Computed values

Task: estimate the r2SCAN meta-GGA result for V4MoFe3 (Pmmm).
Answer: magnetization 0.25 T and spin polarisation at the Fermi level 21 %

Q: What does r2SCAN+rVV10 give for SrAg4Br8 (R-3m)?
A: The magnetization is 0.059 T and the spin polarisation at the Fermi level is -82 %.